DFT results

| crystal | space group | method | result |
|---|---|---|---|
| KNiTc2O8 | C2/m | HSE06 hybrid DFT | magnitude of the largest Ni magnetic moment within atomic spheres 1.66 Bohr magnetons; magnitude of the largest Tc magnetic moment within atomic spheres 0.20 Bohr magnetons |
| Hf2RhAu3 | P4mm | PBEsol+DMFT | largest lasting magnetic moment of any d shell in the paramagnetic regime 0.087 Bohr magnetons; highest instantaneous on-site magnetic moment of the d electrons 1.189 Bohr magnetons; quasiparticle mass enhancement factor m*/mb 1.046 |